Calculated properties

With r2SCAN, we obtain for Ag2La2O2TeS (P4mm) an average Bader volume of Ag of 19.2 Å³, an average Bader volume of La of 19.9 Å³, an average Bader volume of O of 13.4 Å³, an average Bader volume of Te of 34.8 Å³ and an average Bader volume of S of 24.7 Å³. Calculations on Sc8As3P3S (R-3m) with r2SCAN yield an average Bader volume of Sc of 12.8 Å³, an average Bader volume of As of 30.2 Å³, an average Bader volume of P of 28.5 Å³ and an average Bader volume of S of 24.8 Å³. With r2SCAN, we obtain for Y6SbP3S2 (C2/m) an average Bader volume of Y of 15.5 Å³, an average Bader volume of Sb of 37.7 Å³, an average Bader volume of P of 30.9 Å³ and an average Bader volume of S of 29.5 Å³. Calculations on NbKOCl4 (C2) with r2SCAN+rVV10 yield an average Bader volume of K of 20.2 Å³, an average Bader volume of Nb of 10.4 Å³, an average Bader volume of O of 15.0 Å³ and an average Bader volume of Cl of 29.9 Å³.